Simulation summary

HfPdAgCd [F-43m] | LAK | unit cell volume (Z = 4): 306.2 Å³ | volume per atom: 19.14 Å³
BaAuZn₂Ga [Imm2, No. 44] | PBEsol | unit cell volume: 216.7 Å³ | number of atoms in the cell: 10
BaAs [P6̄m2, No. 187] | PET-OMAD-S (machine-learned potential) | unit cell volume (Z = 2): 139.1 Å³ | volume per atom: 34.77 Å³
LiBe₄H₅(BH₄)₄ [I4, No. 79] | r²SCAN | unit cell volume: 628.8 Å³ | number of atoms in the cell: 60
NiAuPd₃Al [P6̄m2, No. 187] | r²SCAN | unit cell volume (6 atoms): 88.36 Å³ | volume per atom: 14.73 Å³
wurtzite cadmium selenide [P6₃mc, No. 186] | SevenNet-l3i5 (machine-learned potential) | unit cell volume: 119.9 Å³ | number of atoms in the cell: 4
Hf2Sb3Te [Cm] | r2SCAN+rVV10 | unit cell volume: 294.6 Å³ | number of formula units Z: 2
RuIn₃ [P4₂/mnm, No. 136] | PBEsol | unit cell volume (Z = 4): 353.0 Å³
ZnSiP2 [Fdd2] | PET-OMAD-S (machine-learned potential) | unit cell volume: 599.0 Å³ | number of atoms in the cell: 32
orthorhombic zinc germanium nitride [Pna2₁, No. 33] | AM05 | unit cell volume (16 atoms): 182.9 Å³
rock-salt TlCl [Fm-3m] | MACE-MPA-0 (machine-learned potential) | unit cell volume: 279.9 Å³ | number of atoms in the cell: 8
C₁₂H₁₀I₂CdN₂O₄ [P1̄, No. 2] | rVV10 | unit cell volume: 390.2 Å³ | number of formula units Z: 1
KTl2GaF6 [Fm-3m] | r²SCAN | unit cell volume (Z = 4): 677.2 Å³ | volume per atom: 16.93 Å³
CsCuCl2 [I4/mcm] | r2SCAN+rVV10 | unit cell volume: 503.2 Å³ | number of atoms in the cell: 16
Ta₄WMoAg₂ [Amm2, No. 38] | PBEsol | unit cell volume (16 atoms): 269.9 Å³
HgIn2GaS3 [P-3m1] | HSE06+D3 | unit cell volume (Z = 2): 348.6 Å³ | volume per atom: 24.90 Å³